First-principles data

Compound & Symmetry & System & Functional & Remark & Result & measured \\
\hline
hafnium zirconate & Pc & Sr_Hf–Al_Zr pair, atomically ordered alloy & HSE06 hybrid DFT & the host may rearrange around Al_Zr–Sr_Hf(-1) & charge-state transition level (-1/-3) referenced to the VBM 1.81 eV; charge-state transition level (-1/-3) under the CBM 3.78 eV & - \\
FePt3Co12 & P4/mmm & - & PBEsol+DMFT & - & largest paramagnetic-state d-shell local moment at long times 1.824 Bohr magnetons; highest instantaneous on-site magnetic moment of the d electrons 2.397 Bohr magnetons & - \\
Rb2Na2CeSe4 & C2/m & - & r2SCAN+rVV10 & - & nearest-neighbour Na–Se distance 2.75 angstrom; nearest-neighbour Ce–Se distance 2.89 angstrom; nearest-neighbour Rb–Se distance 3.42 angstrom & - \\
HfMnRhFe & P4222 & - & r2SCAN meta-GGA & doubtful: it includes the strain energy of another functional's geometry & E_f -0.3 eV/atom & - \\
W3MoS8 & P-6m2 & - & r2SCAN+rVV10 and r2SCAN & - & hole Fröhlich coupling constant 0.005; polaronic binding energy of a hole 0.23 meV; polaron effective mass m_p* (holes) 0.72 m₀ & - \\
TiNbCu4Al2 & P4/mmm & under biaxial strain of +2% in the (001) plane, other dimensions fixed & DFT (PBEsol) & doubtful & net magnetic moment μ 0.1 μB/atom & - \\
Ag3Ga2AlSe6(105) slab & I-4 & Ag-terminated, with Se, Ag, AlSe, Se, GaSe, Ag, Se, Ag and AlSe beneath, from the bulk band edges & HSE06 hybrid DFT & - & surface ionisation energy 6.0 eV & - \\
Pb2NdAl3O8 & Pn-3m & - & r2SCAN meta-GGA & - & mean Bader atomic volume of lead 25.6 Å³; mean Bader atomic volume of neodymium 16.5 Å³; mean Bader atomic volume of aluminum 3.5 Å³; mean Bader atomic volume of oxygen 17.4 Å³ & - \\
Tl3MoBr7 & Cm & - & r2SCAN+U+rVV10 & - & energy above the hull (EAH) 52 meV per atom; density 6.10 g/cc; formation energy with SOC -0.777 eV/atom & - \\
As0.125Bi1.875S3 & Pnma & randomly substituted solid solution & r2SCAN+rVV10 & - & ΔE_mix 0.6 meV per atom; mixing enthalpy interaction parameter 0.025 eV per shared site; density 6.61 g/cc; excess volume relative to Vegard's law 0.5 % & - \\
C2/c LaNbO4(22-1) deposited on P-3m1 CaMg2As2(10-11), coincidence cell 2 & - & - & r2SCAN+rVV10 & - & work of separation W_sep 0.926 J m⁻²; d_min (film–substrate) 2.05 angstrom; dipole-induced potential shift at the interface -0.285 eV & - \\
zircon-type yttrium orthoarsenate & I41/amd & N_O, optimal growth conditions for forming the defect & r2SCAN with HSE06 band edges & - & formation energy (E_F = E_g/2) 3.38 eV & - \\
CsBiVCl6 & P312 & - & r2SCAN+U+rVV10 & - & density of states effective mass for electrons 2.6 m₀; N_C (300 K) 1.1e+20 cm⁻³; splitting between the lowest CB and the next like-spin CB 0.28 eV; ΔE from CBM to opposite-spin CBM 0.04 eV; effective mass of holes 29 m₀; density of states effective mass of holes 9.5 m₀ & - \\
Li2AcInO4 & I-42m & - & r2SCAN meta-GGA & - & m_e* in the ab plane 0.48 m₀; m_e* along c 0.33 m₀ & - \\
Ca4GeP4 & P42/nmc & Vac_Ge & r2SCAN with HSE06 band edges & further charges may be stable & charge-state transition level (+2/0) referenced to the VBM 0.67 eV; charge-state transition level (+2/0) under the CBM 0.14 eV & - \\
Ni5IrZn6 & Cmmm & - & r2SCAN meta-GGA & - & average QTAIM charge of Ni -0.18 e; average QTAIM charge of Ir -0.94 e; average QTAIM charge of Zn 0.31 e & - \\
Nb9WO25 & P4/n & - & r2SCAN+U & - & total spin moment (SOC included) 0.94 μB per formula unit & - \\
Pt3P7 & R-3 & - & r2SCAN+rVV10 & - & E_f -0.3 eV/atom & - \\
Y5Rh2Ir & Pbam & - & r2SCAN meta-GGA & - & mean Bader atomic volume of yttrium 17.2 Å³; mean Bader atomic volume of rhodium 34.9 Å³; mean Bader atomic volume of iridium 37.8 Å³ & - \\
Rb2NaScCl6 & Fm-3m & on the lattice of Rb2NaAlCl6 & HSEsol & - & calculated E_g^dir 5.520 eV; median photon energy of the optical transitions 11.59 eV & - \\
rock-salt calcium monoselenide & Fm-3m & - & r2SCAN+rVV10 & - & energy separation between the two highest valence bands 0.00 eV & - \\
Zr3PdNiCuAl3 & P-6 & +0.75% biaxial strain in the (11-20) plane & HSE06 hybrid DFT & - & density of states within about 0.2 eV of the Fermi energy 0.427 states/eV per atom; strain-induced change in total energy 1.265 meV per atom; average of the two in-plane principal stresses (tension taken as positive) 1.502 GPa & - \\
Zr3Si & P42/n & for T = 600 K & r2SCAN meta-GGA & - & ω at 50% κ_ph accumulation 59 cm⁻¹; ω at 90% κ_ph accumulation 104 cm⁻¹ & - \\
copper(II) metavanadate(100) slab & P-1 & - & r2SCAN meta-GGA & - & surface formation energy 0.5 J m⁻² & - \\
Sr2SnSe3 & Immm & p-type transport & HSE06 + SOC & - & maximum PF/τ at 300 K 43 ×10¹⁰ W/(m K² s); maximum PF/τ at 600 K 74 ×10¹⁰ W/(m K² s); maximum PF/τ at 900 K 87 ×10¹⁰ W/(m K² s) & - \\
W2IrRh & I4/mmm & - & DFT (PBEsol) & - & elastic constant C13 225.5 GPa; elastic constant C33 588.7 GPa; elastic constant C44 230.9 GPa; ν (Hill average) 0.266; longitudinal sound speed in the polycrystalline material 5.632 km s⁻¹; isotropic aggregate V_S 3.180 km s⁻¹ & - \\
Ca3MgBr8 & R-3m & - & HSE06 hybrid DFT & - & calculated E_g 5.2 eV & - \\
LaTiNbO6 & C2 & - & r2SCAN meta-GGA & signs depend on the cell's orientation & piezoelectric coefficient d34 1.9 pC/N; piezoelectric coefficient d36 4.5 pC/N & - \\
Na4BrCl3 & Amm2 & - & DFT (PBEsol) & - & atomic volume 32 A^3/atom & - \\
Sn3Ge4 & R-3m & - & r2SCAN meta-GGA & - & lattice parameter a 4.292 angstrom; cell parameter along the c axis 73.60 angstrom; density 5.486 g/cc; avg. NN distance r_NN 2.563 angstrom & - \\
Cs2TeOF4 & Cmcm & conduction electrons & HSE06 + SOC & - & maximum PF/τ at 300 K 13 ×10¹⁰ W/(m K² s); maximum PF/τ at 600 K 24 ×10¹⁰ W/(m K² s); maximum PF/τ at 900 K 26 ×10¹⁰ W/(m K² s) & - \\
B2 ScRh & - & - & HISS & - & calculated E_g 0.0 eV & band gap = 0 eV (CsCl type, a metal, no gap) \\